First-principles data

At the r²SCAN level, a neutral Pd antisite on the Rh site in PdRh₂MgB [#123] (30-atom cell, μi = μi(pure element)) shows a formation energy E_f of -0.40 eV.
According to LDA, a neutral Ge antisite on the Ni site (13-fold site) in Ni₂Ge [#189] (germanium-rich, 27 atoms/cell) (remark: doubtful: it includes the strain energy of another functional's geometry) has a formation energy E_f of 0.46 eV.